Calculated properties

Q: What does r2SCAN+rVV10 give for NiRh4Bi5 (Cmmm)?
A: The unit cell volume is 1256 Å³ and the number of formula units Z is 6.

Q: What does r2SCAN+U give for Au2MgNiO6 (C2/c)?
A: The conventional cell volume is 466.4 Å³ and the number of formula units Z is 4.

Q: What does GFN1-xTB (tight binding) give for Mo2NbReS8 (P-6m2) (remark: doubtful: it relaxed to a cell whose proportions differ from the given one's by over 8%)?
A: The unit cell volume (12 atoms) is 207.8 Å³.

Q: What does SevenNet-l3i5+D3(BJ) (machine-learned potential) give for KSbO3 (R-3)?
A: The unit cell volume (hexagonal axes) is 466.7 Å³ and the number of atoms in the cell is 30.

Task: estimate the r2SCAN result for Ag3O4V (P1).
Answer: volume of the unit cell 241.6 Å³ and number of atoms in the cell 16

Q: What does rigid-ion Morse (force field) give for Zr2TiGeO8 (Cmmm)?
A: The unit-cell volume (Z = 2) is 271.9 Å³.

Q: What does r2SCAN give for GePd2Pt2Si3 (Pm)?
A: The unit cell volume is 122.3 Å³ and the number of formula units Z is 1.

Q: What does r2SCAN give for Cl6MgScTl (P312)?
A: The unit cell volume (Z = 1) is 259.5 Å³ and the volume per atom is 28.83 Å³.